Computed values

r2SCAN+D3(BJ) run on Re3S3Se2Te [P3m1] (remark: another spin order may be lower) finished: total spin moment = 1.50 μB/formula unit
DFT (PBEsol) run on Cr1 F8 Sc2 [C2/m] finished: net magnetisation = 4.00 μB per formula unit
DFT (PBEsol) run on C3 N7 Sr1 Y1 Zr8 [P2/m] finished: total magnetic moment = 0.00 μB per formula unit
r2SCAN+rVV10 run on NaPb2GdTe4 [I4/mmm] finished: total magnetic moment per formula unit = 0.00 μB
DFT (PBEsol) run on FeSe (iron monoselenide) [R-3m] finished: total magnetic moment = 0.00 μB per formula unit
DFT (PBE) run on Ba2 Mo1 O6 Sm1 [Fm-3m] (remark: 4f moments left out) finished: total spin moment per formula unit = 0.17 μB
DFT (PBE) run on half-Heusler MnPdSb finished: magnetic moment per formula unit = 4.13 μB
r2SCAN meta-GGA run on Ac3 Ge4 Pt4 [Pmmm] finished: net magnetic moment = 0.00 μB per formula unit
HSE06 hybrid DFT run on Ag1 Co2 O4 [C2/m] (remark: the magnetic order is undecided) finished: total magnetic moment = 1.00 μB per formula unit
SCAN run on antifluorite dimagnesium germanide finished: total spin moment per formula unit = 0.00 μB
r2SCAN+rVV10 run on Cu1 Pd1 Sr2 [P2₁/m] finished: net magnetic moment = 0.00 μB per formula unit
r2SCAN meta-GGA run on BaMg2O3 [P-3m1] finished: total magnetic moment per formula unit = 0.00 μB
r2SCAN meta-GGA run on KSi2BO6 [P1] finished: net moment per formula unit = 0.00 μB
r2SCAN meta-GGA run on cubic dicalcium stannide [Fm-3m] finished: total spin moment = 0.00 μB/formula unit
r2SCAN+U run on Co3F7 [P-1] (remark: the magnetic order is undecided) finished: total spin moment = 2.0 μB/formula unit
r2SCAN meta-GGA run on Li1 Mn1 Te2 [P3₁21] finished: total magnetic moment = 4.0 μB per formula unit
AM05 run on Co1 Fe2 Ni1 [P4/mmm] (remark: doubtful: the cell's symmetry or starting geometry may have kept it from a lower structure) finished: magnetic moment = 7.77 μB per formula unit
r2SCAN meta-GGA run on Zr2B3H [R-3m] finished: total spin moment = 0.00 μB per formula unit
r2SCAN meta-GGA run on Ir13 O28 [P2/m] (remark: the magnetic order is undecided) finished: total spin moment = 0.17 μB per formula unit
r2SCAN+rVV10 run on Ni1 Sn1 Te3 [P6₃/mmc] finished: magnetic moment = 0.00 μB/formula unit
r2SCAN meta-GGA run on Fe2GeSi [P21] (remark: other calculations of this phase find no net moment) finished: total magnetic moment = 2.70 μB per formula unit
r2SCAN+rVV10 run on As2 Li2 Sr1 [P2₁/m] finished: magnetic moment per formula unit = 0.00 μB
optB86b-vdW run on Al3 Co4 Ge1 [P4/mmm] (remark: another spin order may be lower) finished: net magnetisation = 1.26 μB per formula unit
r2SCAN meta-GGA run on Ga3 Pt1 [Cmcm] finished: magnetic moment per formula unit = 0.00 μB
r2SCAN+rVV10 run on EuSO₄ (europous sulfate) [I-4] finished: magnetic moment per formula unit = 7.00 μB
DFT (PBE) run on AlB2-type manganese diboride [P6/mmm] (remark: in its own antiferromagnetic order) finished: magnetic moment = 0.00 μB per formula unit
DFT (PBEsol) run on VWSi [F-43m] (remark: another spin order may be lower) finished: net moment per formula unit = 1.00 μB
PBEsol+U run on O8 Ta2 Ti1 Y1 [C2] (remark: another spin order may be lower) finished: magnetic moment per formula unit = 1.00 μB
r2SCAN+rVV10 run on cubic perovskite cesium cadmium tribromide [Pm-3m] finished: net magnetic moment = 0.00 μB/formula unit
r2SCAN+SOC run on As3 P1 Pu4 [Pm-3m] (remark: another spin order may be lower) finished: total magnetic moment per formula unit = 19.17 μB
r2SCAN meta-GGA run on Mo₃C₂H [P-62m] finished: magnetic moment = 1.4 μB/formula unit
DFT (PBE) run on B1 Ba3 Cl1 S4 [I4/mcm] finished: magnetic moment = 0.00 μB per formula unit